Y₃TaCo₈ in R3m, No. 160 / r2SCAN (remark: doubtful) / cell volume (hexagonal axes): 526.0 Å³ / number of formula units Z: 3
Ag₄WO₅ in I4̄, No. 82 / r²SCAN+U / cell volume (Z = 2): 338.6 Å³
Pb₂CdSnSe₄ in R3m, No. 160 / optB88-vdW / cell volume (hexagonal axes, 24 atoms): 682.9 Å³
1T-HfS2 in P-3m1 / PET-MAD-S 1.6+D3(BJ) (machine-learned potential) / cell volume: 67.09 Å³ / number of formula units Z: 1 / volume per atom: 22.36 Å³
cubic perovskite rubidium magnesium trichloride / WC / cell volume: 126.1 Å³ / number of atoms in the cell: 5
gallium monoselenide in P6̄m2, No. 187 / LDA / cell volume: 187.6 Å³ / number of atoms in the cell: 8 / volume per atom: 23.45 Å³
LaCo₂Ge₂ in I4/mmm, No. 139 / LDA+U / cell volume (Z = 2): 162.5 Å³
La3TiAl2O9 in Cmmm / PBEsol / cell volume (Z = 2): 334.9 Å³
calcium metavanadate in C2/m, No. 12 / PBEsol / cell volume: 261.6 Å³ / number of atoms in the cell: 18
Au₂ClBr in Amm2, No. 38 / AM05 (remark: doubtful: it relaxed to a cell whose proportions differ from the given one's by over 8%) / cell volume: 168.1 Å³ / number of formula units Z: 2
MgIn2Hf3Ir6 in Immm / PET-OMat-S (machine-learned potential) / cell volume: 405.4 Å³ / number of formula units Z: 2
MgCu₂Te₂ in P4̄m2, No. 115 / PET-OMAD-S (machine-learned potential) / cell volume: 115.9 Å³ / number of formula units Z: 1
Co₅Cu in P6̄m2, No. 187 / r2SCAN / cell volume: 64.82 Å³ / number of formula units Z: 1 / volume per atom: 10.80 Å³
Y₂ZnCu in Fm3̄m, No. 225 / MS2 / cell volume: 342.9 Å³ / number of formula units Z: 4 / volume per atom: 21.43 Å³
caesium silver indium chloride double perovskite / MACE-MPA-0 (machine-learned potential) / cell volume: 1224 Å³ / number of atoms in the cell: 40
Nd₃Ga₃Ge₂O₁₀S₃ in P6̄2c, No. 190 / optB88-vdW / cell volume (Z = 2): 653.9 Å³